First-principles data

| formula | space group | theory | remark | result |
|---|---|---|---|---|
| rhombohedral bismuth nickel titanium oxide (BiNi2TiO6) | R3 | r²SCAN+U+rVV10 | the magnetic order is undecided | maximum atomic magnetic moment μ_max 1.70 Bohr magnetons; saturation magnetisation μ_0M_s 0.00 T; min(E_non-FM) − E_FM -5 meV per magnetic atom |
| hexagonal Ca-Pd-Bi compound Ca3Pd15Bi2 | P63/mmc | BEEF-vdW | - | density 9.73 g/cm³; energy above the convex hull of competing phases 20 meV/atom; DOS(E_F) 0.46 per eV per atom |